## LiRhTe2 (R-3m)
hybrid DFT (HSE06) results
unit-cell volume (hexagonal axes): 273.1 Å³
number of formula units Z: 3
volume per atom: 22.76 Å³

## rhombohedral Ga2 N4 Sc1 Y1 (R3m)
PET-MAD-S 1.6 (machine-learned potential) results
volume of the unit cell (hexagonal axes, 24 atoms): 266.6 Å³